DFT results

According to r2SCAN+rVV10, CsOH·4H2O in P1 has a conventional cell volume of 141.9 Å³ and a number of atoms in the cell of 15.

According to r2SCAN meta-GGA, tetragonal PtBa$_{3}$O$_{4}$ in I4/mmm has a unit cell volume of 291.2 Å³ and a number of atoms in the cell of 16.

At the SevenNet-0 (machine-learned potential) level, monoclinic TiGeO$_{4}$ in P2$_{1}$/c shows a volume of the unit cell of 122.9 Å³, a number of formula units Z of 2 and a volume per atom of 10.24 Å³.

According to r2SCAN meta-GGA, CoCuGa2 in Fm-3m has a unit-cell volume (16 atoms) of 197.8 Å³ and a volume per atom of 12.36 Å³.

At the DFT (PBEsol) level, monoclinic Si$_{2}$GeC$_{2}$ in Cm shows a conventional cell volume (Z = 4) of 244.9 Å³.

According to rev-vdW-DF2, AlCl₃ in C2/m has a volume of the conventional unit cell of 355.8 Å³ and a number of atoms in the cell of 16.

According to r2SCAN meta-GGA, rhombohedral InBSb$_{2}$ in R3m has a cell volume (hexagonal axes) of 315.3 Å³ and a number of formula units Z of 3.

At the r2SCAN+U level, monoclinic CrCoF$_{6}$ in P2$_{1}$/c shows a volume of the unit cell (16 atoms) of 188.3 Å³.

At the r2SCANh level, triclinic Al$_{5}$In$_{6}$Cu$_{12}$TlS$_{24}$ in P1 shows a cell volume V of 963.8 Å³, a number of atoms in the cell of 48 and a volume per atom of 20.08 Å³.

At the r2SCAN meta-GGA level, ZrNiSi2 in Cmcm shows a cell volume of 232.5 Å³, a number of formula units Z of 4 and a volume per atom of 14.53 Å³.

At the GAM level, hexagonal NaGeBi in P6$_{3}$mc shows a unit-cell volume (Z = 2) of 200.1 Å³.

According to HSE06 hybrid DFT, Sr2YInTe4 in P2/m has a conventional cell volume (Z = 1) of 282.7 Å³.

According to r2SCAN meta-GGA, cubic CdPd$_{3}$ in Pm$\bar{3}$m has a cell volume V of 63.37 Å³ and a number of atoms in the cell of 4.

According to DFT (PBEsol), orthorhombic Cd$_{6}$Te$_{5}$S in I222 has a unit cell volume of 691.6 Å³ and a number of formula units Z of 2.

According to r2SCAN meta-GGA, monoclinic FeK$_{2}$H$_{5}$ in C2/m has a unit cell volume (32 atoms) of 434.9 Å³.

At the MACE-MPA-0 (machine-learned potential) level, Y2NBi in P4/nmm shows a cell volume (Z = 2) of 186.3 Å³.

According to PET-OMAD-S (machine-learned potential), orthorhombic Hg$_{2}$CdSSe$_{2}$ in Cmc2$_{1}$ has a unit cell volume of 656.7 Å³ and a number of formula units Z of 4.

At the LAK level, cubic ordered Ge$_{0.5}$Si$_{0.5}$O$_{2}$ in F$\bar{4}$3m shows a volume of the conventional unit cell (24 atoms) of 450.9 Å³.

At the PET-OMat-S (machine-learned potential) level, Zr2N in P42/mnm shows a unit cell volume (Z = 2) of 96.99 Å³.

According to DFT (PBEsol), orthorhombic PbCa$_{2}$Ba in Cmcm has a volume of the unit cell of 623.9 Å³ and a number of atoms in the cell of 16.

According to rVV10, tetragonal CaSrCl$_{4}$ in P4/mmm has a volume of the unit cell of 160.1 Å³, a number of formula units Z of 1 and a volume per atom of 26.68 Å³.

At the r2SCAN meta-GGA level, tetragonal CoRuZrGe in P4/nmm shows a unit cell volume (Z = 2) of 114.9 Å³ and a volume per atom of 14.37 Å³.

At the HSEsol level, TmAgTe₂ in P3̄m1, trigonal shows a volume of the unit cell of 108.8 Å³, a number of formula units Z of 1 and a volume per atom of 27.20 Å³.

At the r2SCAN meta-GGA level, MnAu3Mg in P21/m shows a volume of the unit cell of 170.5 Å³ and a number of atoms in the cell of 10.